r²SCAN gives ZrPt6Ga in P4/mmm a NN Pt–Ga separation of 2.78 angstrom, a shortest Pt–Pt distance of 2.78 angstrom and a NN Zr–Pt separation of 2.82 angstrom.
r2SCAN+U predicts that MnFe(BO3)2 in #2 has a mean atoms-in-molecules (AIM) charge on Mn of 1.92 e, a mean atoms-in-molecules (AIM) charge on Fe of 2.00 e, a mean atoms-in-molecules (AIM) charge on B of 2.42 e and a mean atoms-in-molecules (AIM) charge on O of -1.46 e.
MACE-MPA-0 (machine-learned potential) predicts that RuNiAl2 in #123 has a modulus of rigidity (Hill average) of 102.1 GPa, a Hill-averaged Young's modulus of 256.7 GPa, a C11 of 311.9 GPa, a C12 of 128.5 GPa, a C13 of 101.2 GPa and a C33 of 299.1 GPa.
HSE06 gives C15H14Cl2 in #2 a computed min. direct gap of 4.47 eV and a computed E_gap with SO coupling of 4.47 eV.
r²SCAN predicts that ordered Ba0.25Sr0.75BeSi in #164 has a ρ of 3.40 g/cm^3, an E_hull (compound itself excluded from the hull) of 67 meV per atom, a cohesive energy (E_coh) of 3.74 eV atom⁻¹ and an electronic DOS g(EF) of 0.22 per eV per atom.
r²SCAN gives Sr2PdZn3 in Fmmm an unscreened intraband plasma energy of 4.70 eV, a minimum unscreened ħω_p over polarizations of 3.69 eV, a lowest plasmon excitation energy of 6.78 eV, a plasmonic quality factor −ε1/ε2 at 633 nm of 1.3 and a solar-weighted absorptance of an optically thick sample of 30 %.
HSE06 predicts that the (010) surface of P2S7 in #14 (S-terminated, with S, S, S and S beneath, from the bulk band edges) has a surface EA of 3.8 eV.
r²SCAN gives YLi4Ag in #216 a ΔEf of 0.0 eV atom⁻¹.
r2SCAN+rVV10 predicts that SbAs2P in Pm has a ρλ along the worst axis of 217 ×10⁻¹⁶ Ω m².
r²SCAN predicts that RaGaAlO4 in #150 has an energy separation ΔE to the next valence band of 0.00 eV.
HSE06 gives an In antisite on the Ag site (In_Ag) in AgIn2PSe2 in #119 (remark: further charges may be stable) an E(+1/+2) - E_VBM of 0.82 eV, an E_CBM - E(+1/+2) of 0.04 eV, an E(0/+1) - E_VBM of 0.85 eV and a donor ionization energy (0/+1) of 0.01 eV.
HSE06 with spin-orbit coupling predicts that TlPb2BiAsF5 in #156 has a uniaxial spin fraction at the CB edge (HSE06) of 50 %, a conduction-band-edge spin splitting calculated with HSE06 of 144 meV, a HSE06 band gap including spin-orbit coupling of 0.91 eV, a fraction of the valence-band-edge spin texture along a single axis (HSE06) of 50 %, a VB-edge spin splitting Δv from HSE06 of 52 meV and a VBM k-linear spin-splitting strength (HSE06+SOC) of 0.78 eV Å.
r2SCAN+rVV10 gives C4H10CuN2O4 in #12 a shear modulus G of 10.3 GPa, a modulus of elasticity in tension of 27.8 GPa, a Poisson's ratio (μ) of 0.35, a ρ of 2.07 g/cm^3, a bulk modulus of 29.4 GPa and a universal anisotropy factor AU of 8.9.
r2SCAN+rVV10 predicts that beta-SnSe in #63 has a ΔEf of -0.5 eV atom⁻¹. In experiments on SnSe (Cmcm), the formation enthalpy is -94.5 kJ/mol (β, 298 K).
r²SCAN predicts that MgTa2(P2O7)3 in #14 has an average electron effective mass of 6.80 m_0.
r²SCAN gives the (001) surface of ThSi in #62 an E_surf of 1.1 J m⁻².
r2SCAN with HSE06 band edges predicts that a missing O atom (V_O) in La2ZnPdO6 in #14 (position 4e, fractional coordinates 0.34, 0.21, 0.05, with the crystal's decomposition phases as atomic reservoirs) has a ΔHf (EF = E_VBM + Eg/2) of 1.43 eV.
r²SCAN gives Y2RhGa6 in P-3m1 a n(Ga 4p) per atom summed over filled states of 2.1 and a mean energy of the filled gallium 4p states measured from the Fermi level of -3.48 eV.
TASK predicts that P4Se3 in #62 has a computed direct gap Eg,dir of 2.244 eV.
HSE06 gives KRbTiCl5 in #25 (superlattice with a 2 + 2 repeat) a net magnetization of 0.1 μB/atom.
r²SCAN gives MgZrTiO5 in #36 a highest zone-center phonon frequency of the computed cell of 755.4 cm^-1 and an alloy formation enthalpy from the Cmcm parent compounds MgTi2O5 and MgZr2O5 of 15.05 meV per atom.
r2SCAN+rVV10 shifted to the HSE06 gap gives KTl3Cl4 in #65 a n∞ of 1.96, an optical permittivity ε_opt of 3.85, a RI at 589 nm of 2.04, a birefringence Δn at long wavelengths of 0.005, a birefringence at 589 nm of 0.005 and an Abbe coefficient of 17.
r²SCAN predicts that the (011) surface of TiIr2 in #71 has a WF of 2.7 eV.
r2SCAN+rVV10 predicts that melt-quenched amorphous Hf0.78Si0.22OxNy (N/(N+O) = 0.5) (remark: a learned potential made the glass; this method failed its lab check; its conductivities tend to be low) has a thermal conductivity at 300 K from Allen-Feldman theory of 0.713 W/(m K) and a Dth at 300 K of 0.305 mm²/s.
HSE06+D3(BJ) predicts that AcF2I in #164 has a lowest zone-center optical phonon frequency (negative if imaginary) of 36.37 cm^-1.
r²SCAN predicts that BaCrSe2F in #11 has a mean phonon frequency ⟨ω⟩ for Ba atoms of 88 cm^-1, a mean phonon frequency ⟨ω⟩ for Cr atoms of 225 cm^-1, a mean phonon frequency ⟨ω⟩ for Se atoms of 137 cm^-1 and a mean phonon frequency ⟨ω⟩ for F atoms of 267 cm^-1.
r²SCAN gives BaCaZnO3 in #63 (remark: elastically unstable) a ρ of 5.11 g/cm^3.
HSE06, as a correction to r2SCAN+rVV10 predicts that the (010) surface of Mg2ZnS3 in #9 (atoms: as cut, against: GaAs) has a surface ionization energy (HSE06) of 6.18 eV and a surface HSE06 electron affinity of 2.02 eV.
r²SCAN predicts that Np-237 Mossbauer data on CsBaNpBr6 in #163 has a Np Mössbauer isomer shift with respect to NpAl2 of 29 mm/s.
r²SCAN gives Fe2Pd8Zn in #12 an on-site magnetic moment m_Fe of 3.50 μB.
r²SCAN gives Sc16Al5N12 in #51 a ρ of 3.81 g/cm^3, an E_hull (compound itself excluded from the hull) of 43 meV per atom, a cohesive energy (E_coh) of 5.93 eV atom⁻¹ and an electronic DOS g(EF) of 0.28 per eV per atom.
r2SCAN shifted to the HSE06 gap gives TlHF3 in #15 a n(589 nm) for E ⊥ bc of 1.74, a refractive index along the b axis at 589 nm of 1.80 and an index of refraction along c at a wavelength of 589 nm of 1.87.